DFT results

Compound; Symmetry; Method; Result
ZrAl7; Fm-3m; r²SCAN; "energy above the convex hull 88 meV per atom; cohesive energy 4.03 eV/atom; density of states at the Fermi level 0.54 per eV per atom; bare electronic specific heat coefficient γ 10.24 mJ/(mol K²); density ρ 3.46 g/cm^3"
La₂Pd₄Ga₃Al; P4̄m2; r²SCAN; "energy above the convex hull 11 meV per atom; cohesive energy 4.51 eV/atom; density of states at the Fermi level 0.68 per eV per atom; bare electronic specific heat coefficient γ 16.1 mJ/(mol K²); density ρ 7.95 g/cm^3"
ScHfAu; P4mm; r²SCAN; "energy above the convex hull 78 meV per atom; cohesive energy 5.11 eV/atom; density of states at the Fermi level 0.70 per eV per atom; bare electronic specific heat coefficient γ 4.98 mJ/(mol K²); density ρ 11.3 g/cm^3; energy of formation including the spin-orbit interaction -0.532 eV/atom"
Ca2Cu3AgAs4; P-4m2; r²SCAN; "energy above the convex hull 48 meV per atom; cohesive energy 3.56 eV/atom; density of states at the Fermi level 0.31 per eV per atom; bare electronic specific heat coefficient γ 7.3 mJ/(mol K²); density ρ 6.10 g/cm^3"